First-principles data

r²SCAN shifted to the HSE06 gap gives Ca4Ta2O9 in No. 176 a long-wavelength limit of the optical refractive index n_∞ of 1.88, an optical permittivity ε_opt of 3.53, a refractive index at 589 nm of 1.91, a double refraction at long wavelengths of 0.103, a birefringence (λ = 589 nm) of 0.110 and an Abbe number of 43.

r2SCAN meta-GGA predicts that Zr2RuB6 in Pbam has an unscreened free-carrier plasma energy ħω_p of 3.19 eV, a lowest principal unscreened plasma frequency of 3.12 eV, a lowest plasmon energy ħω_pl of 21.91 eV, a total solar absorptance of an opaque surface of 44 %, a T_lum (film thickness 10 nm) of 27 % and a width of the hyperbolic region of 0.00 eV.

r2SCAN meta-GGA gives V4WFe in P4/mmm a d ln μ/d ln V of the magnetic moment μ of 3.85 and a bulk modulus of elasticity of 179 GPa.

r2SCAN meta-GGA predicts that LaMg11Ag(001) surface in No. 12 (outermost layer MgAg, subsurface 2 Mg) has a WF of 3.67 eV.

PBEsol+D3 gives magnesium germanium arsenide in No. 115 a volume per atom of 24.0 Å³/atom.

DFT-LDA gives AlGaB4 in No. 71 a DOS within ~0.4 eV of E_F of 0.133 states/eV per atom.

r2SCAN meta-GGA predicts that Ti3GaO in No. 63 has a CIELAB lightness of 77, a CIELAB a* (+ red, − green) of -1, a CIE 1976 b* coordinate of 3 and a CIELAB chroma C* of 3.

HSE06 hybrid DFT gives ZrBe2C2 in P-3m1 a calculated band gap of 0.00 eV.

HSE06 hybrid DFT gives KCe2CuS4 in No. 63 a calculated minimum direct band gap of 2.10 eV.

r2SCAN meta-GGA predicts that Rh5CdGa4 in P4/mmm has a ρ_calc of 10.69 g cm⁻³, an energy relative to competing phases of -2 meV atom⁻¹, an atomization energy per atom of 4.62 eV per atom and a density of states at the Fermi level of 0.22 per eV per atom.

DFT-LDA predicts that Hf2ZrCrN2 in Amm2 has a magnetic moment of 0.13 μB per atom.

r2SCAN meta-GGA gives TiNiAl4 in No. 13 a volume per atom of 14.5 Å³/atom.

DFT (PBEsol) gives Pb3Hg2Se3Te2 in Cm a ρ_calc of 8.837 g cm⁻³, a nearest-neighbor distance averaged over all atoms of 2.894 Å, a lattice parameter a of 30.31 Å, a cell length b of 4.375 Å, a length of lattice vector c of 4.337 Å and a ∠(a, c) of the conventional cell of 98.14 degrees.

r2SCAN meta-GGA gives Sr2ScO3H in No. 107 a lowest zone-center optical phonon frequency (negative if imaginary) of 65.87 cm^-1, a relative permittivity ε_r (electronic contribution, averaged over directions) of 3.773, a long-wavelength refractive index n_∞ averaged over polarisation directions of 1.942 and a birefringence (n_e − n_o) of -0.014.

r²SCAN+D3 predicts that tantalum(V) nitride in No. 63 (remark: the highest polar mode's) has a transverse optical phonon frequency at the Γ point of 862 cm^-1.

HSE06+BSE gives AlSCl in No. 156 an E_b^exc of the direct-exciton ground state of 0.472 eV, an E_X (lowest bright state) of 4.649 eV and a real part of the complex refractive index at 589 nm with excitonic effects of 2.080.

r2SCAN meta-GGA gives Mg2Ir5GeB2 in P4/mbm an electron occupation of the 2p subshell per boron atom of 2.6 and an occupied B 2p band center relative to the Fermi level of -5.64 eV.

DFT (PBEsol) predicts that In3AlSb4 in R3m has a calculated HOMO-LUMO gap of 0.000 eV.

r²SCAN+SOC gives Fe3InSnS2 in No. 166 a magnetic polarization J (spin only) of 0.69 T.

r2SCAN meta-GGA predicts that PaU2PuAs4 in P2/m has a magnetic polarization J of 0.070 T and a spin polarization ratio at the Fermi level of 52 %.

r²SCAN+rVV10 predicts that KHf3N4 in No. 166 has a ρ_calc of 9.95 g cm⁻³, an energy relative to competing phases of 14 meV atom⁻¹, an atomization energy per atom of 6.77 eV per atom and a density of states at the Fermi level of 0.09 per eV per atom.

EV93 gives K2Sn4SeS7 in P1 (remark: doubtful) a harmonic average of the effective mass of holes over crystal directions of 3.006 m_0.

r2SCAN meta-GGA predicts that Ca6Cu22Ga in No. 225 has a ρ_calc of 6.32 g cm⁻³, an energy relative to competing phases of 38 meV atom⁻¹, an atomization energy per atom of 3.59 eV per atom and a density of states at the Fermi level of 0.28 per eV per atom.

revPBE0 predicts that a Cl atom occupying a S lattice site (Cl_S) (site 2 of 7) in W3MoS7Te in No. 156 (1 in 28) (remark: doubtful: the moment doesn't fit the electron count, so bands are partly filled on this k-mesh) has a calculated largest energy gap near the Fermi level of 0.268 eV, a calculated HOMO-LUMO gap of 0.000 eV, a net magnetic moment of the simulation cell (spin only) of 0.500 μB and a largest single-site spin moment (m_max) of 0.224 μB.